Simulation summary

Task: estimate the r2SCAN result for CaPd3V4O12 [Im-3].
Answer: total spin moment per formula unit 4.0 μB

Task: estimate the LDA result for CrPt [P4/mmm, no. 123].
Answer: total magnetic moment 0.00 μB/formula unit

Task: estimate the r2SCAN result for K3NaPb4O6 [R3, no. 146].
Answer: net moment per formula unit 0.00 μB

Q: What does r2SCAN give for Ti6TaPt5 [P2/m, no. 10]?
A: The net magnetic moment per formula unit is 0.00 μB.

Q: What does vdW-DF3-opt2 give for BaOsB [Pmmn, no. 59]?
A: The magnetic moment is 0.00 μB per formula unit.

Q: What does r2SCAN+rVV10 give for BaAu2Zn2 [I4/mmm, no. 139]?
A: The magnetic moment per formula unit is 0.00 μB.

Q: What does r2SCAN give for KSiF6 [R-3m, no. 166]?
A: The magnetic moment is 1.00 μB per formula unit.

Q: What does r2SCAN give for Pb2Pt3O8 [R-3m, no. 166]?
A: The net magnetic moment is 0.00 μB/formula unit.

Q: What does r2SCAN give for CaGd3Tb4N8 [Cmmm, no. 65] (remark: 4f moments left out)?
A: The net magnetic moment is 20.01 μB/formula unit.

Task: estimate the r2SCAN+rVV10 result for Pb2OIBr [Cmme].
Answer: total magnetic moment per formula unit 0.00 μB

Task: estimate the r2SCAN+rVV10 result for Bi2MgSnO6 [P21/c].
Answer: total magnetic moment per formula unit 0.00 μB

Q: What does r2SCAN0 give for Ba24Sr7MgO32 [R3m, no. 160]?
A: The net moment per formula unit is 0.00 μB.

Task: estimate the r2SCAN result for Sn2Ta2O9 [C2/c, no. 15].
Answer: magnetic moment 0.00 μB per formula unit

Q: What does r2SCAN+U give for Tl4Cu3F10 [I4/mmm, no. 139]?
A: The net magnetic moment is 0.00 μB/formula unit.

Q: What does r2SCAN give for Mn2Ga2O7 [Fd-3m]?
A: The total spin moment per formula unit is 6.00 μB.

Q: What does LDA give for FeHI [P6_3/mmc, no. 194] (remark: not the ground state)?
A: The total magnetic moment is 2.41 μB per formula unit.